First-principles data

When Ba₂Nb₂O₇ [Cmcm] is calculated with r2SCAN, the total spin moment is 0.00 μB/formula unit.

We ran r2SCAN on Fe3Si [Pm-3m] and found that its total spin moment is 7.57 μB/formula unit.

When Ca2FeTaO6 [P4/mmm] is calculated with PBE (remark: another spin order may be lower), the total spin moment is 3.47 μB/formula unit.

We ran r²SCAN+U on CsTlNpF₆ [P312] and found that its total spin moment is 3.00 μB/formula unit.

When Mn₃CrSe₆ [R3̄] is calculated with r2SCAN, the total spin moment is 15.0 μB/formula unit.

We ran r²SCAN+rVV10 on AgBrF5 [P4/m] and found that its total spin moment is 0.00 μB/formula unit.

When ZrCuSiAs [P4/nmm] is calculated with r2SCAN, the total spin moment is 0.00 μB/formula unit.

We ran r2SCAN on BaCdTi₂O₆ [R3̄] and found that its total spin moment is 0.00 μB/formula unit.